| compound | space group | case | functional | result |
|---|---|---|---|---|
| Ag2 Ge1 Mg1 Te4 | I-42m | temperature: 300 | Boltzmann equation in r2SCAN | direction-averaged lattice contribution to the thermal conductivity at 300 K from Boltzmann transport theory at the r2SCAN level 1.13 W/mK; lowest directional κ_L at 300 K (r2SCAN, phonon BTE) 0.88 W/mK; lattice thermal conductivity anisotropy ratio κ_max/κ_min at 300 K (BTE, r2SCAN) 1.41; r2SCAN Boltzmann-equation mean phonon linewidth relative to frequency at 300 K 4.28 %; fraction of the phonon thermal conductivity carried by interband tunneling at 300 K (r2SCAN BTE) 8.48 % |
| ScHfRhZn | P4mm | - | r²SCAN | occupation n_3d per Sc atom 1.9; occupied Sc 3d band center relative to the Fermi level -2.04 eV; occupation n_5d per Hf atom 3.2; occupied Hf 5d band center relative to the Fermi level -2.51 eV; occupation n_4d per Rh atom 8.3; occupied Rh 4d band center relative to the Fermi level -3.11 eV |
| B1 Cu2 In2 | Immm | - | GGA-PBEsol | average volume per atom 14.9 Å^3/atom |
| CdNi2Cl6 | P-31m | - | r2SCAN+U+rVV10 | exfoliation energy per unit area 12.8 meV/Å^2; exfoliation energy 48 meV per atom; exfoliation energy for a more favorable stacking order 13.4 meV/Å^2; single-layer ionisation potential 7.92 eV |